We ran r2SCAN+rVV10 on CaCl₂·2H₂O [Pbcn, no. 60] and found that its conventional cell volume (Z = 4) is 506.9 Å³ and its volume per atom is 14.08 Å³.
When TaTiB₄ [P6/mmm, no. 191] is calculated with DFT (r2SCAN), the conventional cell volume is 52.80 Å³, the number of atoms in the cell is 6 and the volume per atom is 8.800 Å³.
When YSI [Pmmn, no. 59] is calculated with HSE06+D3, the conventional cell volume (Z = 2) is 210.2 Å³ and the volume per atom is 35.03 Å³.
We ran hybrid DFT (HSE06) on CrV₂Ti [Immm, no. 71] and found that its conventional cell volume is 107.8 Å³ and its number of atoms in the cell is 8.
We ran r2SCAN+U+rVV10 on VSnMnO₆ [P3̄1c, no. 163] and found that its conventional cell volume (Z = 2) is 207.4 Å³.
When Mg2Pd3Hg [Cmmm] is calculated with DFT (r2SCAN), the conventional cell volume is 195.1 Å³, the number of atoms in the cell is 12 and the volume per atom is 16.26 Å³.
We ran r2SCAN+U on TiNb₃P₆O₂₄ [P1, no. 1] and found that its conventional cell volume (34 atoms) is 484.8 Å³.
When Pu₃LiK₄O₁₂ [P1, no. 1] is calculated with r2SCAN+U, the conventional cell volume (Z = 1) is 307.0 Å³.